DFT-HSE06 gives the (101) face of tetragonal Zn₂SiO₄ (I4̄2m, #121) (4.0 Å slab) a surface ionization potential of 7.96 eV. r2SCAN shifted to the HSE06 gap gives monoclinic Ba₂EuAlO₅ (P2₁, #4) a principal refractive index at 589 nm (52° from a) of 1.77, a refractive index at 589 nm at 25° to the c axis of 1.90 and a refractive index along the b axis at 589 nm of 1.93. r2SCAN+rVV10 gives defect chalcopyrite HgIn₂Te₄ a total magnetic moment per atom of 0.00 μB per atom. DFT-r2SCAN gives trigonal Co₂Al₂Ge (P3̄m1, #164) (remark: metallic, and in good metals electrons carry most of the heat) an electronic part of the thermal conductivity at room temperature derived from the electrical resistivity via the W–F law of 64 W m⁻¹ K⁻¹, a ratio of bulk to shear moduli (K/G) of 1.68, a longitudinal speed of sound of 6.94 km/s, a shear wave velocity of 4.00 km/s, an average sound velocity of 4.44 km/s, a characteristic Debye temperature Θ of 559 K and a κ_min of 1.5 W m⁻¹ K⁻¹. DFT-HSE06 gives the V(In)–Si(In) pair in bixbyite In₂O₃ (remark: the host may rearrange around Si_In–v_In(+2); the host may rearrange around Si_In–v_In(+1)) a (2+/+) double donor level above the valence band of 0.65 eV and a (2+/+) double donor level below the conduction band of 1.95 eV. DFT-r2SCAN predicts that orthorhombic Ra₂AgF₆ (Cmce, #64) has a formation energy from the elements of -3.18 eV per atom. DFT-r2SCAN gives rhombohedral HfNb₂Cr₈Al (R3m, #160) a density of states at the Fermi level with spin-orbit coupling of 0.60 per eV per atom and a spin-orbit-corrected cohesive energy E_coh of 4.07 eV per atom. DFT-r2SCAN gives tetragonal Sr₂CaAl (P4mm, #99) a min. optical phonon freq. at Γ (imag. as negative) of 57.52 cm-1. r2SCAN+rVV10 gives monoclinic Ta₁₂MoO₃₃ (C2, #5) a total magnetic moment per atom of 0.00 μB per atom. DFT-r2SCAN predicts that Y2Ni4ZnGe3 (P-4m2) has an elastic constant C11 of 216 GPa, an elastic constant C12 of 59.4 GPa, an elastic constant C13 of 115 GPa, an elastic constant C33 of 183 GPa, an elastic constant C44 of 59.8 GPa and an elastic constant C66 of 35.8 GPa. DFT-HSE06 predicts that monoclinic NiWS₄ (P2/c, #13) has a min. optical phonon freq. at Γ (imag. as negative) of -86.64 cm-1. r2SCAN+rVV10 with HSE06 band edges gives the Cu₂WS₄(001)/BaSnF₆(101̄0) heterojunction a VBO (Cu₂WS₄ − BaSnF₆) of 4.59 eV and a CBO (Cu₂WS₄ − BaSnF₆) of -0.86 eV. DFT-r2SCAN predicts that hexagonal Mg₂Ni₃Si (P6₃/mmc, #194) has a dNN(Ni–Si) of 2.34 Å and a dNN(Mg–Ni) of 2.70 Å. DFT-r2SCAN predicts that Ba7ZrN6 (Pbcn) has a volume per atom of 23.4 Å³ per atom. r2SCAN shifted to the HSE06 gap predicts that tetragonal CaCuO₂ (P4/mmm, #123) has a static refractive index n(0) of 2.47, a clamped-ion dielectric permittivity ε(∞) of 6.10, a RI at 589 nm of 2.76, a long-wavelength Δn of 0.758, a birefringence value (Δn) at λ = 589 nm of 1.092 and an E_onset (direct absorption, α = 1/μm) of 3.21 eV. DFT-r2SCAN gives orthorhombic NaH₂PO₄·H₂O (Pna2₁, #33) a largest longitudinal piezoelectric stress constant of 0.17 C/m², a maximum d33 over all directions of 3.9 pC/N, a largest shear piezoelectric modulus d of 3.9 pC/N, an absolute value of the hydrostatic piezoelectric modulus dh of 3.3 pC/N, a maximum longitudinal piezoelectric voltage coefficient of 77.7 mV m/N and a maximum piezoelectric coupling k² for the thickness mode of 1.3 %. DFT-HSE06 predicts that Ti3SiC (Pm-3m) has a volume per atom of 13.7 Å³ per atom. r2SCAN+U predicts that monoclinic Na₃Ni(CO₃)(PO₄) (P2₁/m, #11) (temp. 300 K) has an upper cut-off frequency enclosing 50% of the integrated spectral thermal conductivity κ(ω) for 100 nm grains of 68 cm-1 and an upper cut-off frequency enclosing 90% of the integrated spectral thermal conductivity κ(ω) for 100 nm grains of 213 cm-1. DFT-r2SCAN predicts that orthorhombic Mg₂Pd₃Zn (Cmmm, #65) has a density of states at the Fermi energy of 0.24 per eV per atom. r2SCAN+rVV10 predicts that monoclinic C₁₆H₁₆N₆O₈ (C2, #5) has a conduction-band density-of-states effective mass of 2.4 m_e, a CB effective density of states at room temperature of 9.3e+19 cm^-3, an energy offset of the second conduction band from the first of 0.27 eV, a hole effective mass mh* of 2.9 m_e, a mdh* of 3.7 m_e and a valence-band effective DOS at room temperature of 1.8e+20 cm^-3. r2SCAN+rVV10 gives trigonal InGa₃Te₃Se (P3m1, #156) (+1.5% (0001) biaxial strain) a calculated band gap of 0.60 eV. r2SCAN+rVV10 predicts that monoclinic La₄SbPSe₂ (P2/m, #10) has a density of states at the Fermi level with spin-orbit coupling of 0.41 per eV per atom. DFT-HSE06 predicts that the (110) face of tetragonal CoCu₃Al₄ (P4/mmm, #123) (6.2 Å slab) has a density of states within about 0.2 eV of the Fermi energy of 0.216 states/eV per atom, a spin polarisation near the Fermi level of 0.55 % and a highest spin moment of any atom of 1.658 μ_B. r2SCAN+U gives orthorhombic Ca₃Fe₂O₇ (Cmc2₁, #36) a volume per atom of 11.4 Å³ per atom. PET-MAD-S 1.6 (machine-learned potential) predicts that cubic PdCu₂Al (F4̄3m, #216) has an elastic stiffness coefficient c11 of 137.4 GPa, an elastic stiffness coefficient c12 of 145.9 GPa and an elastic stiffness coefficient c44 of 85.06 GPa. DFT-HSE06 gives monoclinic Bi₂NiHfO₆ (P2₁/c, #14) a calculated band gap of 3.90 eV. DFT-PBEsol gives tetragonal P₃Cl₁₄Br (I4/m, #87) (under uniaxial strain of -1% in the [110] direction) a strain energy of 0.068 meV atom⁻¹ and a uniaxial stress (tension positive) of -0.063 GPa. DFT-HSE06 gives F on O's site in C15H13ClN2O2S (P-1) (site 2i at 0.43 0.43 0.11) a (+/0) donor level above the valence band of 0.99 eV and a (+/0) donor level below the conduction band of 2.07 eV. DFT-r2SCAN gives rhombohedral Mn₃C₂ (R3̄c, #167) a calculated band gap of 0.00 eV. PET-MAD-S 1.6 (machine-learned potential) gives Sc6PBi5 (C2/m) an incompressibility of 65 GPa. DFT-r2SCAN predicts that FrK2Yb(PO4)2 (P-3m1) has a number of electrons in occupied 3p states per K atom of 6.0, an occupied K 3p band center relative to the valence band maximum of -12.02 eV, a number of electrons in occupied 5d states per Yb atom of 1.3, an occupied Yb 5d band center relative to the valence band maximum of -3.78 eV, a number of electrons in occupied 4f states per Yb atom of 13 and an occupied Yb 4f band center relative to the valence band maximum of -1.26 eV. DFT (LDA) predicts that neutral V(Bi) in monoclinic LaBiO₃ (P2₁/c, #14) (supercell of 40 atoms) has a total spin moment ms of the cell of 1 μ_B and a highest spin moment of any atom of 0.196 μ_B.